First-principles data

1. LaHO (#129), free carriers (electrons): r²SCAN+SOC peak τ-scaled power factor σS²/τ at 300 K 4.4 ×10¹⁰ W/(m K² s)
2. NaLi2Lu3Rh3Sb3 (Imm2): AM05 electron band mass 0.57 m0
3. BeZnSn2As4 (beryllium zinc tin arsenide) (#121): r2SCAN (remark: without LO-TO splitting) highest optical phonon frequency at Γ 482 cm⁻¹
4. Ta7Re3Au intermetallic (#107): r2SCAN theoretical density 17.92 g cm⁻³, ΔE vs. competing phases 87 meV atom⁻¹, E_coh 7.71 eV atom⁻¹, DOS at EF 0.55 per eV per atom